PBEsol gives beta-Ge3N4 (P63/m) a cell volume V of 176.7 Å³ and a number of atoms in the cell of 14. r²SCAN predicts that LaAg3Al2 intermetallic (Cmmm) has a unit cell volume (Z = 2) of 241.9 Å³.